Ba8PdAu2Zn in #10 was studied in r²SCAN, where its E_above_hull equals 40 meV per atom, its cohesion energy equals 2.80 eV per atom, its electronic DOS g(E_F) equals 0.73 per eV per atom, its bare Sommerfeld coefficient equals 20.5 mJ/(mol K²), its theoretical density equals 4.68 g/cm3 and its spin-orbit-corrected formation energy per atom equals -0.400 eV per atom.
Within r²SCAN, LaPd2SnP in #129 is found to have an E_above_hull of 60 meV per atom, a cohesion energy of 4.76 eV per atom, an electronic DOS g(E_F) of 0.38 per eV per atom, a bare Sommerfeld coefficient of 4.50 mJ/(mol K²), a theoretical density of 8.32 g/cm3 and a spin-orbit-corrected formation energy per atom of -1.004 eV per atom.
Rh2PtSb in P4/mmm was studied in r²SCAN, where its E_above_hull equals 14 meV per atom, its cohesion energy equals 5.05 eV per atom, its electronic DOS g(E_F) equals 0.66 per eV per atom, its bare Sommerfeld coefficient equals 6.24 mJ/(mol K²), its theoretical density equals 13.98 g/cm3 and its spin-orbit-corrected formation energy per atom equals -0.263 eV per atom.
Within r²SCAN, Mo4Fe2N in #227 is found to have an E_above_hull of 81 meV per atom, a cohesion energy of 5.31 eV per atom, an electronic DOS g(E_F) of 0.72 per eV per atom, a bare Sommerfeld coefficient of 11.83 mJ/(mol K²) and a theoretical density of 9.39 g/cm3.
Y8CuAg2 in Cm was studied in r²SCAN, where its E_above_hull equals 108 meV per atom, its cohesion energy equals 3.93 eV per atom, its electronic DOS g(E_F) equals 0.80 per eV per atom, its bare Sommerfeld coefficient equals 20.7 mJ/(mol K²) and its theoretical density equals 5.27 g/cm3.
VFe5Rh6 in #10 was studied in r²SCAN, where its E_above_hull equals 46 meV per atom, its cohesion energy equals 5.29 eV per atom, its electronic DOS g(E_F) equals 0.63 per eV per atom, its bare Sommerfeld coefficient equals 17.8 mJ/(mol K²) and its theoretical density equals 9.75 g/cm3.
Within r²SCAN, Ba3Pd7Cu2 in R-3m is found to have an E_above_hull of 0.0 meV per atom, a cohesion energy of 4.07 eV per atom, an electronic DOS g(E_F) of 0.18 per eV per atom, a bare Sommerfeld coefficient of 5.2 mJ/(mol K²) and a theoretical density of 8.97 g/cm3.
Sc4Pt3Al16 in #123 was studied in r²SCAN, where its E_above_hull equals 68 meV per atom, its cohesion energy equals 4.60 eV per atom, its electronic DOS g(E_F) equals 0.20 per eV per atom, its bare Sommerfeld coefficient equals 10.8 mJ/(mol K²), its theoretical density equals 4.99 g/cm3 and its spin-orbit-corrected formation energy per atom equals -0.661 eV per atom.
Ca2Rh5ZnAs2 in #127 was studied in r²SCAN, where its E_above_hull equals 71 meV per atom, its cohesion energy equals 4.50 eV per atom, its electronic DOS g(E_F) equals 0.26 per eV per atom, its bare Sommerfeld coefficient equals 6.2 mJ/(mol K²) and its theoretical density equals 8.18 g/cm3.
Cu8Al2Ge in #12 was studied in r²SCAN, where its E_above_hull equals 42 meV per atom, its cohesion energy equals 3.94 eV per atom, its electronic DOS g(E_F) equals 0.26 per eV per atom, its bare Sommerfeld coefficient equals 6.7 mJ/(mol K²) and its theoretical density equals 7.82 g/cm3.
HfVPd14 in P4/mmm was studied in r²SCAN, where its E_above_hull equals 29 meV per atom, its cohesion energy equals 4.59 eV per atom, its electronic DOS g(E_F) equals 0.97 per eV per atom, its bare Sommerfeld coefficient equals 36.5 mJ/(mol K²), its theoretical density equals 11.84 g/cm3 and its spin-orbit-corrected formation energy per atom equals -0.313 eV per atom.
Within r²SCAN, Ba2Pd6ZnGe in #12 is found to have an E_above_hull of 58 meV per atom, a cohesion energy of 4.00 eV per atom, an electronic DOS g(E_F) of 0.29 per eV per atom, a bare Sommerfeld coefficient of 6.8 mJ/(mol K²) and a theoretical density of 8.04 g/cm3.
Within r²SCAN, Ca7Mg in #225 is found to have an E_above_hull of 47 meV per atom, a cohesion energy of 2.01 eV per atom, an electronic DOS g(E_F) of 1.16 per eV per atom, a bare Sommerfeld coefficient of 21.84 mJ/(mol K²) and a theoretical density of 1.57 g/cm3.
Within r²SCAN, Ni3Pt12Zn in #123 is found to have an E_above_hull of 15 meV per atom, a cohesion energy of 5.38 eV per atom, an electronic DOS g(E_F) of 1.18 per eV per atom, a bare Sommerfeld coefficient of 44.6 mJ/(mol K²), a theoretical density of 18.61 g/cm3 and a spin-orbit-corrected formation energy per atom of -0.144 eV per atom.
Within r²SCAN, Sc2AgAl in #123 is found to have an E_above_hull of 2 meV per atom, a cohesion energy of 4.00 eV per atom, an electronic DOS g(E_F) of 0.57 per eV per atom, a bare Sommerfeld coefficient of 5.36 mJ/(mol K²) and a theoretical density of 4.73 g/cm3.
In4Ga5Sn2 in #10 was studied in r²SCAN, where its E_above_hull equals 108 meV per atom, its cohesion energy equals 2.65 eV per atom, its electronic DOS g(E_F) equals 0.39 per eV per atom, its bare Sommerfeld coefficient equals 10.0 mJ/(mol K²), its theoretical density equals 6.61 g/cm3 and its spin-orbit-corrected formation energy per atom equals 0.109 eV per atom.
Ru2HfGa in #123 was studied in r²SCAN, where its E_above_hull equals 16 meV per atom, its cohesion energy equals 6.09 eV per atom, its electronic DOS g(E_F) equals 0.46 per eV per atom, its bare Sommerfeld coefficient equals 4.28 mJ/(mol K²), its theoretical density equals 12.3 g/cm3 and its spin-orbit-corrected formation energy per atom equals -0.648 eV per atom.
Within r²SCAN, Sc2Pt3In5 in #36 is found to have an E_above_hull of 72 meV per atom, a cohesion energy of 4.45 eV per atom, an electronic DOS g(E_F) of 0.52 per eV per atom, a bare Sommerfeld coefficient of 12.3 mJ/(mol K²), a theoretical density of 10.12 g/cm3 and a spin-orbit-corrected formation energy per atom of -0.727 eV per atom.
Pd2Au2Zn in #12 was studied in r²SCAN, where its E_above_hull equals 61 meV per atom, its cohesion energy equals 3.57 eV per atom, its electronic DOS g(E_F) equals 0.30 per eV per atom, its bare Sommerfeld coefficient equals 3.50 mJ/(mol K²), its theoretical density equals 14.24 g/cm3 and its spin-orbit-corrected formation energy per atom equals -0.271 eV per atom.
Within r²SCAN, Zr3NiSb7 in #62 is found to have an E_above_hull of 14 meV per atom, a cohesion energy of 4.15 eV per atom, an electronic DOS g(E_F) of 0.27 per eV per atom, a bare Sommerfeld coefficient of 7.0 mJ/(mol K²), a theoretical density of 7.82 g/cm3 and a spin-orbit-corrected formation energy per atom of -0.559 eV per atom.
Within r2SCAN+rVV10, Sr4Ge2Bi5 in #10 is found to have an E_above_hull of 69 meV per atom, a cohesion energy of 3.29 eV per atom, an electronic DOS g(E_F) of 0.41 per eV per atom, a bare Sommerfeld coefficient of 10.6 mJ/(mol K²), a theoretical density of 7.23 g/cm3 and a spin-orbit-corrected formation energy per atom of -0.696 eV per atom.
YNi4Ga in Cmmm was studied in r²SCAN, where its E_above_hull equals 0.0 meV per atom, its cohesion energy equals 4.73 eV per atom, its electronic DOS g(E_F) equals 0.47 per eV per atom, its bare Sommerfeld coefficient equals 6.72 mJ/(mol K²) and its theoretical density equals 7.90 g/cm3.
Within r²SCAN, La2Co3Ru in #8 is found to have an E_above_hull of 151 meV per atom, a cohesion energy of 4.73 eV per atom, an electronic DOS g(E_F) of 0.74 per eV per atom, a bare Sommerfeld coefficient of 10.38 mJ/(mol K²) and a theoretical density of 8.72 g/cm3.
Within r²SCAN, Ta6NiRh in #200 is found to have an E_above_hull of 59 meV per atom, a cohesion energy of 7.45 eV per atom, an electronic DOS g(E_F) of 0.60 per eV per atom, a bare Sommerfeld coefficient of 11.28 mJ/(mol K²), a theoretical density of 15.6 g/cm3 and a spin-orbit-corrected formation energy per atom of -0.218 eV per atom.
Sc6Fe2Co in Immm was studied in r²SCAN, where its E_above_hull equals 112 meV per atom, its cohesion energy equals 4.27 eV per atom, its electronic DOS g(E_F) equals 0.75 per eV per atom, its bare Sommerfeld coefficient equals 15.84 mJ/(mol K²) and its theoretical density equals 4.20 g/cm3.
Rh2FeGa in #123 was studied in r²SCAN, where its E_above_hull equals 21 meV per atom, its cohesion energy equals 5.12 eV per atom, its electronic DOS g(E_F) equals 0.31 per eV per atom, its bare Sommerfeld coefficient equals 2.88 mJ/(mol K²) and its theoretical density equals 10.3 g/cm3.
Sc2Cu in #62 was studied in r²SCAN, where its E_above_hull equals 0.0 meV per atom, its cohesion energy equals 4.19 eV per atom, its electronic DOS g(E_F) equals 0.64 per eV per atom, its bare Sommerfeld coefficient equals 4.50 mJ/(mol K²) and its theoretical density equals 4.34 g/cm3.
Sc4AgIn3 in #123 was studied in r²SCAN, where its E_above_hull equals 19 meV per atom, its cohesion energy equals 3.75 eV per atom, its electronic DOS g(E_F) equals 0.61 per eV per atom, its bare Sommerfeld coefficient equals 11.44 mJ/(mol K²) and its theoretical density equals 6.03 g/cm3.
Hf4CuC2 in #63 was studied in r²SCAN, where its E_above_hull equals 28 meV per atom, its cohesion energy equals 7.06 eV per atom, its electronic DOS g(E_F) equals 0.40 per eV per atom, its bare Sommerfeld coefficient equals 6.65 mJ/(mol K²), its theoretical density equals 12.39 g/cm3 and its spin-orbit-corrected formation energy per atom equals -0.695 eV per atom.
La2YPd2 in #127 was studied in r²SCAN, where its E_above_hull equals 43 meV per atom, its cohesion energy equals 4.71 eV per atom, its electronic DOS g(E_F) equals 0.98 per eV per atom, its bare Sommerfeld coefficient equals 11.60 mJ/(mol K²) and its theoretical density equals 7.27 g/cm3.
Ni8Sn2Ge in Immm was studied in r²SCAN, where its E_above_hull equals 94 meV per atom, its cohesion energy equals 4.42 eV per atom, its electronic DOS g(E_F) equals 0.56 per eV per atom, its bare Sommerfeld coefficient equals 14.6 mJ/(mol K²), its theoretical density equals 9.15 g/cm3 and its spin-orbit-corrected formation energy per atom equals -0.092 eV per atom.
Y5PS4 in #87 was studied in r²SCAN, where its E_above_hull equals 1 meV per atom, its cohesion energy equals 5.81 eV per atom, its electronic DOS g(E_F) equals 0.43 per eV per atom, its bare Sommerfeld coefficient equals 10.1 mJ/(mol K²) and its theoretical density equals 4.67 g/cm3.